Calculated properties

Within DFT (r2SCAN), Ag<sub>5</sub>Ca<sub>3</sub>Ga<sub>6</sub> in No. 71 is found to have a width of hyperbolic range of 0.00 eV and a mean interband ε2 from 800 to 2500 nm of 53.

AlNbNi<sub>6</sub> in No. 187 was studied in DFT (r2SCAN), where its width of hyperbolic range equals 0.00 eV and its mean interband ε2 from 800 to 2500 nm equals 54.

Within DFT (r2SCAN), CuPdSn<sub>2</sub>Y in No. 119 is found to have a width of hyperbolic range of 0.00 eV and a mean interband ε2 from 800 to 2500 nm of 19.

Cu<sub>2</sub>Zr in No. 63 was studied in DFT (r2SCAN), where its width of hyperbolic range equals 0.00 eV and its mean interband ε2 from 800 to 2500 nm equals 34.

Within DFT (r2SCAN), Ag<sub>15</sub>Ca<sub>2</sub>In<sub>2</sub> in No. 166 is found to have a width of hyperbolic range of 0.00 eV and a mean interband ε2 from 800 to 2500 nm of 52.

Within DFT (r2SCAN), Ca<sub>3</sub>Pt<sub>2</sub>Sr<sub>2</sub> in No. 12 is found to have a width of hyperbolic range of 0.00 eV and a mean interband ε2 from 800 to 2500 nm of 35.

LaMg3Zn2 in C2/m was studied in DFT (r2SCAN), where its width of hyperbolic range equals 0.00 eV and its mean interband ε2 from 800 to 2500 nm equals 39.

Within DFT (r2SCAN), Al<sub>3</sub>Ca<sub>2</sub>Rh<sub>2</sub> in No. 12 is found to have a width of hyperbolic range of 0.00 eV and a mean interband ε2 from 800 to 2500 nm of 33.

Within DFT (r2SCAN), CaIr2Zn9 in I41/amd is found to have a width of hyperbolic range of 0.00 eV and a mean interband ε2 from 800 to 2500 nm of 51.

BaPdZn<sub>11</sub> in No. 12 was studied in DFT (r2SCAN), where its width of hyperbolic range equals 0.00 eV and its mean interband ε2 from 800 to 2500 nm equals 52.

Within DFT (r2SCAN), Cu<sub>4</sub>MgY<sub>3</sub> in No. 166 is found to have a width of hyperbolic range of 0.00 eV and a mean interband ε2 from 800 to 2500 nm of 38.

Within DFT (r2SCAN), TiW in Pmmn is found to have a width of hyperbolic range of 0.00 eV and a mean interband ε2 from 800 to 2500 nm of 50.

BaIrNiP<sub>2</sub> in No. 119 was studied in DFT (r2SCAN), where its width of hyperbolic range equals 0.00 eV and its mean interband ε2 from 800 to 2500 nm equals 20.

Within DFT (r2SCAN), TiVRh6 in P4/mmm is found to have a width of hyperbolic range of 0.00 eV and a mean interband ε2 from 800 to 2500 nm of 55.

Within DFT (r2SCAN), FeGaSc in No. 74 is found to have a width of hyperbolic range of 0.00 eV and a mean interband ε2 from 800 to 2500 nm of 35.

Within DFT (r2SCAN), CaIn<sub>2</sub>Sn<sub>6</sub> in No. 12 is found to have a width of hyperbolic range of 0.00 eV and a mean interband ε2 from 800 to 2500 nm of 85.